Al2SSe2 (Imm2); HSE06 hybrid DFT; cell volume (10 atoms): 245.5 Å³
Bi2Ga2In3 (C2/m); DFT (PBEsol); cell volume V (14 atoms): 370.7 Å³; volume per atom: 26.48 Å³
BiNaS2 (R-3m); r2SCAN meta-GGA; cell volume (hexagonal axes, 12 atoms): 286.8 Å³
Zr5TiSi4 (P4/m); DFT (PBEsol); volume of the unit cell: 177.1 Å³; number of formula units Z: 1
Ru2CaC2 (C2/m); r2SCAN meta-GGA; cell volume: 157.7 Å³; number of atoms in the cell: 10
V2ZrScP2 (I4mm); DFT (PBEsol); cell volume V: 179.2 Å³; number of atoms in the cell: 12
UB4 (P4/mbm); optB86b-vdW; conventional cell volume (20 atoms): 194.2 Å³; volume per atom: 9.710 Å³
HfRhSi (P-62m); r2SCAN meta-GGA; cell volume (Z = 3): 140.1 Å³
NiRb2Se3 (C2/m); r2SCAN meta-GGA; unit cell volume (24 atoms): 808.1 Å³
Y3SbS2 (Immm); r2SCAN meta-GGA; conventional cell volume: 288.9 Å³; number of atoms in the cell: 12
ThYN2 (R-3m); r2SCAN meta-GGA; conventional cell volume (hexagonal axes): 192.4 Å³; number of atoms in the cell: 12
ordered La2Se0.5S1.5Po (Cm); DFT (PBEsol); conventional cell volume: 611.4 Å³; number of atoms in the cell: 20
Mn3FeB2C2 (Pm); DFT (PBEsol); conventional cell volume: 61.29 Å³; number of formula units Z: 1
VLiCs2O4 (Cmc2_1); r2SCAN meta-GGA; volume of the conventional unit cell (Z = 4): 605.4 Å³
Al2Zn4AgCuSe8 (Cm); DFT (PBEsol); cell volume (Z = 2): 726.3 Å³
CdHg5S3Se3 (P3m1); r2SCAN meta-GGA; conventional cell volume (12 atoms): 333.6 Å³
Zn3Ni6V2Ta (Cmmm); PET-OMat-S (machine-learned potential); volume of the unit cell (24 atoms): 297.3 Å³
NaBaAgGeSe4 (I-4); HSE06 hybrid DFT; unit cell volume (16 atoms): 447.4 Å³
full-Heusler AlVMn2; AM05; conventional cell volume (Z = 4): 188.8 Å³
alpha-Sn (Fd-3m); r2SCAN meta-GGA; unit-cell volume: 282.9 Å³; number of atoms in the cell: 8
InVO4 (Pnc2); r²SCAN+D3(BJ)-ATM; unit-cell volume (12 atoms): 135.7 Å³
CoTi2N2 (P4/nmm); r2SCAN meta-GGA; volume of the conventional unit cell (Z = 2): 99.50 Å³
RbAsF6 (R-3); DFT (PBE); unit cell volume (hexagonal axes): 405.4 Å³; number of atoms in the cell: 24
GaSBr (Pmn2_1); rVV10; conventional cell volume: 155.0 Å³; number of formula units Z: 2
La3AlS (Pm-3m); r2SCAN meta-GGA; unit cell volume: 165.2 Å³; number of atoms in the cell: 5
HfSiO4 (I41/amd); r2SCAN meta-GGA; volume of the conventional unit cell (24 atoms): 256.4 Å³
CrMo2Co5 (Cmmm); DFT (PBEsol); unit cell volume (16 atoms): 181.0 Å³
Mo; r2SCAN meta-GGA; unit cell volume: 31.29 Å³; number of atoms in the cell: 2; volume per atom: 15.65 Å³
ZnBaOS (Cmcm); PBE+D3; volume of the conventional unit cell: 307.4 Å³; number of formula units Z: 4
Ca2HgCdS4 (P3m1); DFT (PBE); unit-cell volume: 230.9 Å³; number of formula units Z: 1
W3Ti3SiGe2 (P-62m); revPBE; unit cell volume: 142.6 Å³; number of atoms in the cell: 9
CdS (P6_3mc); DFT-LDA; unit cell volume (Z = 6): 284.9 Å³